First-principles data

Task: estimate the PBEsol, harmonic, at constant volume result for silver bismuth telluride (AgBiTe2) (Fd3̄m, cubic) (element: Ag).
Answer: harmonic heat capacity at 298 K by PBEsol 98.4 J/(mol K)

Q: What does PBEsol, harmonic give for H5 Mg1 Ni2 (Cmmm, orthorhombic)?
A: The ratio of the lowest phonon gap's upper edge to its lower (1 if there is no gap) by PBEsol is 1.1, the zero-point energy by PBEsol is 126.8 meV per atom, the vibrational entropy at 298 K by PBEsol is 106.4 J/(mol K) and the harmonic heat capacity at 298 K by PBEsol is 110.4 J/(mol K).

Task: estimate the a learned potential, harmonic, on a structure that the potential relaxed and DFT didn't result for Ca1 Hg1 Sr1 (Pnma, orthorhombic) (element: Sr).
Answer: ratio of the lowest phonon gap's upper edge to its lower (1 if there is no gap) by a learned potential 1.28, zero-point energy by a learned potential 16.7 meV per atom, vibrational entropy at 298 K by a learned potential 148.8 J/(mol K), mean frequency of Sr's vibrations by a learned potential 82 cm⁻¹ and root-mean-square displacement of Sr along one axis at 298 K by a learned potential 0.144 Å

Q: What does PET-OMAD, anharmonic (SCPH), at 300 K (on a structure that the potential relaxed and DFT didn't) give for Ag2 Ca1 Cd1 Cl6 (R3̄, rhombohedral) (temperature: 300)?
A: The volume at 300 K by SCPH in a learned potential is 24.61 Å³ per atom and the vibrational entropy at 300 K by SCPH in a learned potential is 421 J/(mol K).